DFT-r2SCAN run on La₂MoO₆ [I4₁/acd, No. 142] finished: u_rms of La along c at 298 K = 0.072 Å, 298 K rms displacement ⟨u_⊥c²⟩^(1/2) of lanthanum atoms = 0.069 Å, u_rms of Mo along c at 298 K = 0.060 Å, 298 K rms displacement ⟨u_⊥c²⟩^(1/2) of molybdenum atoms = 0.099 Å, u_rms of O along c at 298 K = 0.099 Å, 298 K rms displacement ⟨u_⊥c²⟩^(1/2) of oxygen atoms = 0.102 Å